- intermetallic Ba₃Sn₃Bi₄ (Cm, monoclinic): DFT-r2SCAN volume of the conventional unit cell (20 atoms) 727.8 Å³
- zinc-blende MgSe (F-43m): PET-MAD-S 1.6 (machine-learned potential) unit cell volume (Z = 4) 211.1 Å³
- Rb₂TlInBr₄ (rubidium thallium indium bromide) (P2/m, monoclinic): MACE-MPA-0 (machine-learned potential) unit cell volume 325.4 Å³, number of formula units Z 1
- SrCo6O11 (P63/mmc): r²SCAN+U cell volume 344.9 Å³, number of formula units Z 2
- AsMg₃N (Cmcm, orthorhombic): r²SCAN+rVV10 unit cell volume (Z = 4) 308.4 Å³, volume per atom 15.42 Å³
- Cu2NiO3 (C2/m): r²SCAN+U volume of the unit cell 116.9 Å³, number of atoms in the cell 12
- B2 AuZn (Pm-3m): SevenNet-0 (machine-learned potential) unit cell volume (Z = 1) 32.76 Å³
- AlC₄Ti₂W₂Zr (P6₃/mmc, hexagonal): DFT-r2SCAN volume of the unit cell 238.2 Å³, number of formula units Z 2
- intermetallic LuCu₂Ga (P6₃/mmc, hexagonal): DFT-r2SCAN conventional cell volume (8 atoms) 129.7 Å³, volume per atom 16.21 Å³
- SSe₃Sr₅Te (Cm, monoclinic): DFT-r2SCAN unit-cell volume 631.7 Å³, number of formula units Z 2
- RbDyHgTe₃ (rubidium dysprosium mercury telluride) (Cmcm, orthorhombic): DFT-r2SCAN unit cell volume (24 atoms) 865.9 Å³
- intermetallic TaAg (Cmme, orthorhombic): OFR2 cell volume V 137.8 Å³, number of atoms in the cell 8
- Ni2Cu7 (Immm): DFT-PBEsol cell volume V 199.1 Å³, number of atoms in the cell 18, volume per atom 11.06 Å³
- NiPd₂Te₂ (nickel palladium telluride) (P6₃/mmc, hexagonal): r²SCAN+rVV10 unit cell volume (Z = 2) 213.2 Å³
- intermetallic CuPt₂NiAl₄ (Cmmm, orthorhombic): DFT-PBEsol conventional cell volume (16 atoms) 212.9 Å³, volume per atom 13.31 Å³
- Cu2CdZnTe4 (Pmn21): DFT-r2SCAN conventional cell volume (16 atoms) 449.3 Å³
- Ga₃₇As₃₄ (gallium arsenide) (P3, trigonal): r²SCAN+rVV10 conventional cell volume 1609 Å³, number of atoms in the cell 71
- BaInAs (barium indium arsenide) (Pnma, orthorhombic): DFT-PBEsol unit-cell volume (Z = 4) 371.0 Å³
- AgLaOTe (P4/nmm, tetragonal): DFT-r2SCAN unit cell volume (8 atoms) 179.2 Å³, volume per atom 22.40 Å³
- Sc₆CuTe₂ (scandium copper telluride) (P6̄2m, hexagonal): DFT-r2SCAN unit cell volume (Z = 1) 197.4 Å³
- Rb2BaSn2Se4 (C2/m): DFT-PBEsol conventional cell volume (18 atoms) 601.4 Å³
- strontium hafnate (R3̄, rhombohedral): DFT-r2SCAN volume of the unit cell (hexagonal axes, 30 atoms) 443.9 Å³
- intermetallic PtV (P4/mmm, tetragonal): LAK volume of the unit cell (2 atoms) 28.80 Å³, volume per atom 14.40 Å³
- HfTiIr2Co2Ga2 (P-4m2): PET-OMat-S (machine-learned potential) cell volume V 115.1 Å³, number of formula units Z 1